First-principles data

| crystal | symmetry | case | functional | result | experiment |
|---|---|---|---|---|---|
| SrBe2P2 | I4/mmm, tetragonal | - | r²SCAN+rVV10 | formation energy -0.85 eV/atom | - |
| Li2O2 (dilithium peroxide) | Cmce, orthorhombic | - | r²SCAN | energy above competing phases 56 meV/atom | - |
| RhTe | P63/mmc | - | GGA-PBEsol | density of states within about 0.2 eV of the Fermi level 0.633 states/eV per atom; Drude plasma energy (mean over directions) 5.829 eV; Drude plasma energy (in the basal plane) 5.438 eV; Drude plasma energy (along c) 6.541 eV; resistivity times mean free path, ρλ (mean over directions) 10.05 10⁻¹⁶ Ω m²; resistivity times mean free path, ρλ (in the basal plane) 11.36 10⁻¹⁶ Ω m² | - |
| AgBaTeF | P4/nmm, tetragonal | - | r²SCAN+rVV10 | calculated Kane energy of the transition across the least direct gap 3.17 eV | - |
| Sn2Ta2O7 | Cc, monoclinic | - | r²SCAN with independent particles and HSE06's gap | electronic permittivity by independent particles 5.70; spread of the onset of absorption between polarisations 0.03 eV; limiting solar efficiency of a film 500 nm thick 10.3 %; absorption coefficient at 589 nm 0.00 per μm | - |
| Cs2BaS2 | R-3m, rhombohedral | - | r²SCAN+rVV10 | density 3.90 g/cm³; energy above competing phases 129 meV/atom; cohesive energy 3.60 eV/atom | - |
| CsBF4 | P4/n | - | HSE | formation energy -3.17 eV/atom | CsBF4 (Pnma): formation enthalpy = -1887.8 kJ/mol (298 K) |
| Cs3InSn4 | Pmn21, orthorhombic | - | r²SCAN | density 4.17 g/cm³; cohesive energy 2.50 eV/atom | - |
| Li3CuAl5 | P-3m1, trigonal | - | r²SCAN | volume 16.8 Å³/atom | - |
| CuAu-ordered GaAlN2 | P-4m2, tetragonal | +2.4% biaxial strain parallel to (001), zero out-of-plane strain | GGA-PBEsol | hole mass (harmonic mean over directions) 0.488 m_e; energy relative to the unstrained cell 15.95 meV/atom; mean in-plane stress, positive in tension 9.427 GPa | - |
| CsRb2Rh | Fm-3m, cubic | - | r²SCAN | volume 37.4 Å³/atom | - |
| WB2O6 | C2/c, monoclinic | - | r²SCAN | formation energy -2.40 eV/atom | - |